Computed values

Crystal  Space group  Theory  Formation energy from the elements [eV atom⁻¹]
SrRhAs  P213, No. 198  DFT (r2SCAN)  -1.00